Simulation summary

formula & space group & case & functional & wavenumber of the lowest-lying optical phonon at the Brillouin zone centre (negative if imaginary) [1/cm] \\
\hline
Zr6InGa2N3 & C2/m & - & r2SCAN meta-GGA & 81.79 \\
4H-metallic silver & - & +2% equibiaxial strain in (0001), other strain components zero & PET-OMAD-S (machine-learned potential) & 59.46 \\